Computed values

rhombohedral DyH2Br in #166 by r2SCAN+rVV10 → shortest Dy–H bond length 2.16 angstrom, shortest Dy–Br bond length 2.89 angstrom
rhombohedral AuLa2Te in #166 by r2SCAN+rVV10 → shortest La–Au bond length 3.09 angstrom, shortest La–Te bond length 3.28 angstrom
monoclinic SnHfS4 in #10 by r2SCAN+rVV10 → shortest Hf–S bond length 2.54 angstrom, shortest Sn–S bond length 2.55 angstrom
HgIn4I2Cl2 in C2/m by r2SCAN+rVV10 → shortest In–Cl bond length 2.83 angstrom, shortest Hg–In bond length 3.09 angstrom, shortest In–I bond length 3.21 angstrom
monoclinic V2Rb2Cs2O7 in #12 by r2SCAN meta-GGA → shortest V–O bond length 1.68 angstrom, shortest Rb–O bond length 2.79 angstrom, shortest Cs–O bond length 3.02 angstrom
monoclinic IrInSe3 in #12 by r2SCAN meta-GGA → shortest Ir–Se bond length 2.47 angstrom, shortest In–Se bond length 2.59 angstrom
orthorhombic AuCu2Pt in #47 by r2SCAN meta-GGA → shortest Pt–Cu bond length 2.62 angstrom, shortest Cu–Au bond length 2.69 angstrom
YAuZnGa2 in I-4m2 by r2SCAN meta-GGA → NN Ga–Ga separation 2.40 angstrom, shortest Au–Ga bond length 2.56 angstrom, shortest Zn–Ga bond length 2.56 angstrom, shortest Y–Ga bond length 3.19 angstrom